## Hf4Ni4Si7 in I4/mmm
DFT-r2SCAN results
ħω_p (intraband, unscreened): 2.49 eV
smallest principal value of unscreened ħω_p: 2.10 eV
lowest plasmon energy ħω_pl: 20.67 eV
solar absorptance at zero transmittance: 47 %
visible light transmission (VLT) through a 10 nm film: 27 %
spectral width of the indefinite-permittivity range: 0.00 eV